Within vdW-DF, CaPdAgZn (R3m) is found to have a D(E) averaged from about 0.2 eV below to about 0.2 eV above E<sub>F</sub> of 0.386 states/eV per atom and a Fermi velocity averaged over the Fermi surface of 8.336 10⁵ m/s.
Conduction-band electrons in Cs<sub>3</sub>OCl (No. 62) was studied in r2SCAN+SOC, where its S at carrier concentration 1e+18 cm⁻³ and T = 300 K equals -371 μV/K, its S at carrier concentration 1e+19 cm⁻³ and T = 300 K equals -184 μV/K and its S at carrier concentration 1e+20 cm⁻³ and T = 300 K equals -57 μV/K.
Within mBEEF, a two-dimensional (2D) nanosheet of WMo<sub>2</sub>S<sub>6</sub> (No. 8) (4 monolayers) (remark: doubtful) is found to have a surface electron affinity χ of 4.8 eV.
NaBaCrCl<sub>6</sub> (No. 149) was studied in r2SCAN+U+rVV10, where its convex hull distance ΔE<sub>hull</sub> equals 67 meV/atom and its volumetric mass density equals 2.85 g/cc.